Computed values

| formula | space group | method | result |
|---|---|---|---|
| tetragonal intermetallic FeCoIr | I4mm | r2SCAN | NN Fe–Co separation 2.45 angstrom; NN Fe–Ir separation 2.57 angstrom |
| monoclinic chromium uranium selenide CrUSe₄ | P2/m | r2SCAN+rVV10 | NN Cr–Se separation 2.55 angstrom; NN U–Se separation 2.71 angstrom |
| hexagonal calcium osmium iodide Ca₂Os₂I | P6₃/mmc | r2SCAN+rVV10 | dNN(Os–Os) 2.40 angstrom; NN Ca–Os separation 3.09 angstrom; NN Ca–I separation 3.35 angstrom |
| tetragonal intermetallic PrIrIn₅ | P4/mmm | r2SCAN | NN Ir–In separation 2.77 angstrom; dNN(In–In) 2.94 angstrom; NN Pr–In separation 3.30 angstrom |
| monoclinic strontium arsenide SrAs₂ | P2₁/c | r2SCAN+rVV10 | dNN(As–As) 2.41 angstrom; NN Sr–As separation 3.08 angstrom |
| orthorhombic intermetallic Zr₆Co₂Cu | Immm | r2SCAN | NN Zr–Co separation 2.52 angstrom; NN Zr–Cu separation 2.77 angstrom |
| Ca6ScS8 | Fm-3m | r2SCAN | NN Sc–S separation 2.61 angstrom; NN Ca–S separation 2.82 angstrom |
| tetragonal intermetallic Ca₅AgAu₂ | I4/mcm | r2SCAN | dNN(Au–Au) 2.90 angstrom; NN Ca–Au separation 3.07 angstrom; NN Ca–Ag separation 3.34 angstrom |
| tetragonal intermetallic CaZn₂Al₂ | I4/mmm | r2SCAN | dNN(Zn–Zn) 2.46 angstrom; NN Zn–Al separation 2.59 angstrom; NN Ca–Zn separation 3.16 angstrom |
| orthorhombic sodium nickel rhodium fluoride Na₂NiRhF₈ | Cmmm | r2SCAN+U | NN Ni–F separation 1.89 angstrom; NN Rh–F separation 1.89 angstrom; NN Na–F separation 2.17 angstrom |
| cubic calcium gallium tin oxide Ca₃Ga₃Sn₂O₁₂ | Ia3̄d | r2SCAN | NN Ga–O separation 1.85 angstrom; NN Sn–O separation 2.06 angstrom; NN Ca–O separation 2.42 angstrom |
| triclinic intermetallic Ni₇Pt₅ | P1 | r2SCAN | NN Ni–Pt separation 2.50 angstrom; dNN(Ni–Ni) 2.55 angstrom |
| fresnoite-type K₂V₃O₈ | - | r2SCAN+U | NN V–O separation 1.60 angstrom; NN K–O separation 2.77 angstrom |
| monoclinic intermetallic SrAg₂In₂ | C2/m | r2SCAN | NN Ag–In separation 2.78 angstrom; NN Sr–Ag separation 3.41 angstrom |
| monoclinic CaCuGe₂O₆ | P2₁/c | r2SCAN+U | NN Ge–O separation 1.71 angstrom; NN Cu–O separation 1.93 angstrom; NN Ca–O separation 2.34 angstrom |
| tetragonal Ba₅Si₂Te | I4/mcm | r2SCAN | dNN(Si–Si) 2.59 angstrom; NN Ba–Si separation 3.35 angstrom; NN Ba–Te separation 3.71 angstrom |